First-principles data

Crystal & Space group & System & Functional & Linear specific heat coefficient γ [mJ/(mol K²)] \\
\hline
RhCo$_{4}$ intermetallic & R-3m & (10-11)-oriented surface, 8.8 Å thick layer & PBEsol+DMFT & 71.35 \\
V3WRh8 & C2/m & - & PBEsol+DMFT & 32.27 \\
MnFe intermetallic & Cmmm & - & PBEsol+DMFT & 14.512 \\
Ta5Mo & C2/m & - & PBEsol+DMFT & 14.082 \\